An oxygen vacancy (V_O) in Bi3(TeO6)(BO3) in P6_3, #173 (Wyckoff 6c, x = 0.21, y = 0.75, z = 0.34) was studied in r²SCAN with HSE06 band edges (remark: further charges may be stable), where its no-phonon line energy for electron trapping by the defect in charge state +2 equals 2.14 eV, its relaxation energy for electron capture in charge state +2 equals 1.67 eV, its avg. phonon energy (e⁻ capture at q = +2) equals 40 meV, its lower limit of the Huang-Rhys parameter for electron capture at q = +2 equals 41.6 and its classical electron capture barrier for charge state +2 equals 0.03 eV.
Pd7Ag2 in P-31m, #162 was studied in HSE, where its calculated band gap E_g equals 0.00 eV.
Within r²SCAN+U and HSE06, Y2MnSnO6 in R3, #146 is found to have a C15 of -1.0 GPa.
ZrN(100) on a SnSe2(0001) substrate was studied in r²SCAN+rVV10, where its shortest interatomic distance across the interface equals 2.70 Å and its interfacial dipole energy equals -3.11 eV.
Within r²SCAN, La3WO6(BO3) in P6_3, #173 (remark: signs depend on the cell's orientation) is found to have an electronic part of the linear electro-optic coefficient r33 of 0.18 pm/V, an electronic part of the linear electro-optic coefficient r13 of -0.11 pm/V, an electronic part of the linear electro-optic coefficient r51 of -0.11 pm/V and an electronic part of the linear electro-optic coefficient r41 of 0.00 pm/V.
Within r²SCAN shifted to the HSE06 gap, Ba2AgBiO6 in C2/m, #12 is found to have a n(0) of 2.55, an electronic dielectric constant of 6.52, an index of refraction at 589 nm of 3.21, a long-wavelength Δn of 0.394, a birefringence at 589 nm of 0.606 and a direct absorption edge (α = 1 μm⁻¹) of 2.04 eV.
Hf2Ni9Cu in P4/mmm, #123 was studied in r²SCAN + SOC, where its magnetocrystalline anisotropy K equals 0.091 MJ/m³, its E_MCA equals 0.081 meV per magnetic atom and its spin magnetisation equals 0.15 T.
K2AgVS4 in Fddd, #70 was studied in optB86b-vdW, where its calculated band gap E_g equals 1.29 eV.
delafossite CuAlO2 in R-3m, #166 was studied in full matrix elements in PBEsol, on HSE06's bands, where its electron mobility calculated with full electron–phonon matrix elements equals 150 cm2/V·s.
Nitrogen incorporated on the oxygen sublattice (N_O) in BaZrO3 in R-3c, #167 (under the most favorable growth conditions for the defect) was studied in r²SCAN with HSE06 band edges (remark: further charges may be stable), where its E_form at the VBM (q = +3) equals -2.34 eV, its E_form at the VBM (q = 0) equals 1.89 eV and its E_form at the VBM (q = -1) equals 3.82 eV.
Valence-band holes in Al2TeS2 in I4_1md, #109 was studied in HSE06 + SOC, where its 900 K Seebeck coefficient when doped to 1e+18 carriers per cubic centimeter equals 798 μV K⁻¹, its 900 K Seebeck coefficient when doped to 1e+19 carriers per cubic centimeter equals 600 μV K⁻¹, its 900 K Seebeck coefficient when doped to 1e+20 carriers per cubic centimeter equals 402 μV K⁻¹ and its 900 K Seebeck coefficient when doped to 1e+21 carriers per cubic centimeter equals 204 μV K⁻¹.
Hf2Zr3Zn3 in Immm, #71 was studied in r²SCAN, where its imaginary part of the interband dielectric function at 0.5 eV equals 64, its imaginary part of the interband dielectric function at 0.75 eV equals 41, its imaginary part of the interband dielectric function at 1 eV equals 35, its imaginary part of the interband dielectric function at 1.25 eV equals 35, its imaginary part of the interband dielectric function at 1.5 eV equals 29 and its imaginary part of the interband dielectric function at 2 eV equals 23.
Tl on SiGe(001) was studied in r²SCAN with HSE06 band edges, where its E_c − E_F at the interface equals 0.85 eV.
Within r²SCAN, Be4Te3Se in Amm2, #38 is found to have a lowest zone-centre optic mode frequency (negative when imaginary) of 27.95 cm-1.
Within r²SCAN+rVV10, LiRhI4 in C2/m is found to have a Rh 4d electron count per atom (filled states) of 8.0, a Rh 4d-band center vs. VBM (occupied states) of -2.62 eV, an I 5p electron count per atom (filled states) of 5.2 and an I 5p-band center vs. VBM (occupied states) of -2.63 eV.
Within GGA-PBEsol, CaRu2C2 in I4/mmm, #139 is found to have a density of states within about 0.2 eV of the Fermi energy of 0.364 states/eV per atom, a Voigt–Reuss–Hill shear modulus of 59.74 GPa, an aggregate Young's modulus Y (VRH) of 153.5 GPa, a stiffness matrix element C11 of 296.5 GPa, a stiffness matrix element C12 of 151.3 GPa and a stiffness matrix element C13 of 45.39 GPa.
La2NpO6 in C2/m was studied in r²SCAN+U, where its Np 5f electron count per atom (filled states) equals 3.5, its Np 5f-band center vs. VBM (occupied states) equals -2.25 eV, its O 2p electron count per atom (filled states) equals 4.6 and its O 2p-band center vs. VBM (occupied states) equals -2.50 eV.
Nb3WCo2Si4 in C2, #5 was studied in PET-OMat-S (machine-learned potential), where its volume equals 14.0 Å³/atom.
Cr5Mn6Al in Cmmm, #65 was studied in r²SCAN, where its nearest-neighbour Cr–Mn distance equals 2.60 Å and its nearest-neighbour Mn–Al distance equals 2.68 Å.
Within r²SCAN, Ga-1212 Sr2EuCu2GaO7 is found to have a shear modulus of 62.2 GPa, a Young modulus of 160 GPa, a Poisson's ratio of 0.29, a crystal density of 6.21 g/cm3, a bulk modulus of 124 GPa and a universal elastic anisotropy index of 0.15.
Within r²SCAN, BaSrAg5Al5 in Amm2, #38 is found to have an imaginary part of the interband dielectric function at 3 eV of 13 and an imaginary part of the interband dielectric function at 5 eV of 4.3.
Within WC, V2CrFe in Fm-3m, #225 is found to have a density of states within about 0.2 eV of the Fermi energy of 0.504 states/eV per atom and an avg. Fermi velocity v_F of 2.812 10⁵ m/s.
Si-Sc-Ti-O-N glass (cation ratio Si:Sc:Ti = 63:30:7, N/(N+O) = 0.38) was studied in r²SCAN (remark: a learned potential made the glass), where its energy of formation equals -2.383 eV atom⁻¹.
Valence-band holes in Mg3Nb2O8 in Cmce, #64 was studied in r²SCAN + SOC (remark: The holes are so heavy that they may hop rather than move in bands, which the calculation assumes), where its maximum S²σ/τ at 300 K equals 11 ×10¹⁰ W/(m K² s), its maximum S²σ/τ at 600 K equals 15 ×10¹⁰ W/(m K² s) and its maximum S²σ/τ at 900 K equals 15 ×10¹⁰ W/(m K² s).